compound; space group; functional; calculated band gap [eV]
BaSO4; F-43m; hybrid DFT (HSE06); 6.1